{"formula": "lead hafnium tin oxide (Pb₃Hf₂SnO₉)", "sg": "P3m1", "case": "substitutional Sb impurity at the Pb site (SbPb) (site 3 of 3), 1/9 substitution", "xc": "optPBE-vdW", "remark": "doubtful: it includes the strain energy of another functional's geometry", "energy of substitution [eV]": 2.3}
{"formula": "strontium tin germanide (SrSnGe)", "sg": "P3m1", "case": "substitutional Bi impurity at the Sn site (BiSn), 1/9 substitution", "xc": "DFT (PBEsol)", "remark": "doubtful", "energy of substitution [eV]": 0.4}
{"formula": "Hf₃ZrS₅Se₃", "sg": "P3m1", "case": "substitutional vanadium impurity at the Hf site (site 2 of 3), 1/9 substitution", "xc": "r²SCAN+D3(BJ)", "energy of substitution [eV]": 3.1}
{"formula": "La₃SbO₃", "sg": "P1̄", "case": "substitutional Si impurity at the Sb site (SiSb), 1/4 substitution", "xc": "DFT-LDA", "remark": "doubtful: it includes the strain energy of another functional's geometry", "energy of substitution [eV]": 1.8}
{"formula": "intermetallic Y₃Pt₂Ni", "sg": "P2₁/m", "case": "substitutional Sr impurity at the Y site (SrY) (next to 1 Ni and 6 Pt), 1/12 substitution", "xc": "DFT (r2SCAN)", "energy of substitution [eV]": 1.3}
{"formula": "intermetallic Sc₂PdAu", "sg": "P4/mmm", "case": "substitutional Zr impurity at the Sc site (ZrSc), 1/16 substitution", "xc": "r²SCAN+SOC", "remark": "doubtful: it includes the strain energy of another functional's geometry", "energy of substitution [eV]": 0.8}
{"formula": "y-yttrium disilicate", "case": "substitutional Cr impurity at the Si site (CrSi) (site 2 of 2), 1/8 substitution", "xc": "DFT (r2SCAN)", "energy of substitution [eV]": 3.4}
{"formula": "CoAgAl2", "sg": "P-3m1", "case": "Hg substituting for Al, 1 in 18", "xc": "DFT (r2SCAN)", "remark": "doubtful", "energy of substitution [eV]": 1.3}
{"formula": "TiW3", "sg": "R-3m", "case": "Re substituting for W, 1 in 24", "xc": "vdW-DF3-opt2", "remark": "doubtful: it includes the strain energy of another functional's geometry", "energy of substitution [eV]": -0.5}
{"formula": "Yb2MnS4", "sg": "I41/amd", "case": "P substituting for S, 1 in 16", "xc": "DFT (PBEsol)", "energy of substitution [eV]": 2.7}
{"formula": "lithium triniobate", "sg": "P2₁/m", "case": "substitutional Zn impurity at the Li site (ZnLi), 1/4 substitution", "xc": "DFT-LDA", "remark": "doubtful: it includes the strain energy of another functional's geometry", "energy of substitution [eV]": 2.1}
{"formula": "barium strontium chloride (Ba₂SrCl₆)", "sg": "P6̄2m", "case": "substitutional Se impurity at the Cl site (SeCl) (12-fold site), 1/36 substitution", "xc": "PET-OMat-S (machine-learned potential)", "energy of substitution [eV]": 3.2}